We ran r2SCAN+rVV10 on AlPSe4 (space group P-42c) (T = 300 K) and found that its size of cubic forces relative to harmonic forces in per cent for classical thermal motion is 17, its four-phonon percentage of the total scattering rate of heat-carrying phonons is 17 and its off-diagonal contribution to lattice thermal conductivity in percent is 10.
When K3Y(BO3)2 (space group Pnnm) (T = 300 K) is calculated with DFT (r2SCAN), the size of cubic forces relative to harmonic forces in per cent for classical thermal motion is 15.
When SrNiSi2O6 (space group C2/c) (T = 600 K) is calculated with r2SCAN+U, the size of cubic forces relative to harmonic forces in per cent for classical thermal motion is 19, the four-phonon percentage of the total scattering rate of heat-carrying phonons is 11 and the off-diagonal contribution to lattice thermal conductivity in percent is 19.
We ran DFT (r2SCAN) on CuMgZn2Se4 (space group I-42m) (T = 300 K) and found that its size of cubic forces relative to harmonic forces in per cent for classical thermal motion is 25, its four-phonon percentage of the total scattering rate of heat-carrying phonons is 18 and its off-diagonal contribution to lattice thermal conductivity in percent is 1.
We ran DFT (r2SCAN) on Li4Ga3Si3O12Br sodalite (T = 300 K) and found that its size of cubic forces relative to harmonic forces in per cent for classical thermal motion is 15, its four-phonon percentage of the total scattering rate of heat-carrying phonons is 6 and its off-diagonal contribution to lattice thermal conductivity in percent is 6.
When Zr3O3N2 (space group Cmcm) (T = 600 K) is calculated with DFT (r2SCAN), the size of cubic forces relative to harmonic forces in per cent for classical thermal motion is 18, the four-phonon percentage of the total scattering rate of heat-carrying phonons is 9 and the off-diagonal contribution to lattice thermal conductivity in percent is 10.
We ran DFT (r2SCAN) on Cu2MnHfS4 (space group I-42m) (T = 300 K) and found that its size of cubic forces relative to harmonic forces in per cent for classical thermal motion is 22, its four-phonon percentage of the total scattering rate of heat-carrying phonons is 31 and its off-diagonal contribution to lattice thermal conductivity in percent is 4.
We ran r2SCAN+rVV10 on graphite (carbon) (space group P6_3/mmc) (T = 300 K) and found that its size of cubic forces relative to harmonic forces in per cent for classical thermal motion is 8, its four-phonon percentage of the total scattering rate of heat-carrying phonons is 3 and its off-diagonal contribution to lattice thermal conductivity in percent is 0.00.
When AlSiO3 (space group P-31m) (T = 300 K) is calculated with DFT (r2SCAN), the size of cubic forces relative to harmonic forces in per cent for classical thermal motion is 12, the four-phonon percentage of the total scattering rate of heat-carrying phonons is 2 and the off-diagonal contribution to lattice thermal conductivity in percent is 1.
We ran r2SCAN+rVV10 on AgAlSnSe4 (space group I-4) (at 300 K) and found that its size of cubic forces relative to harmonic forces in per cent for classical thermal motion is 19, its four-phonon percentage of the total scattering rate of heat-carrying phonons is 19 and its off-diagonal contribution to lattice thermal conductivity in percent is 3.
We ran DFT (r2SCAN) on Cu2CdSiSe2S2 (space group C2) (T = 300 K) and found that its size of cubic forces relative to harmonic forces in per cent for classical thermal motion is 21, its four-phonon percentage of the total scattering rate of heat-carrying phonons is 16 and its off-diagonal contribution to lattice thermal conductivity in percent is 3.
When BaCa2Ti2H14 (space group I4/mmm) (T = 300 K) is calculated with DFT (r2SCAN), the size of cubic forces relative to harmonic forces in per cent for classical thermal motion is 16, the four-phonon percentage of the total scattering rate of heat-carrying phonons is 5 and the off-diagonal contribution to lattice thermal conductivity in percent is 3.